Simulation summary

ordered LiTa₀.₁₂₅Nb₀.₈₇₅O₃ (R3), V_{O}, 9b site (0.02, 0.67, 0.22) by HSE (remark: further charges may be stable) => luminescence band width at room temperature for capture of a hole by the defect with charge +1 0.71 eV
Mo₂O₄(P₂O₇) (Pnma), Nb_{Mo}, on the 4c site with fractional coordinates (0.25, 0.25, 0.48) by r2SCAN with HSE06 band edges => PL band width W(300 K) for electron capture by the 0 state 0.84 eV
ordered In₀.₅Al₀.₅P (P4̄m2), V_{Al} by r2SCAN with HSE06 band edges => PL band width W(300 K) for electron capture by the -1 state 0.25 eV
tetragonal scheelite BiVO4 (I41/a), Bi on V's site by r2SCAN with HSE06 band edges (remark: further charges may be stable) => luminescence band width at room temperature for capture of a hole by the defect with charge -1 0.56 eV